Compound; Symmetry; Method; Electron effective mass [mₑ]
Cs2TeO2F4; I4/mmm; mBJ; 2.46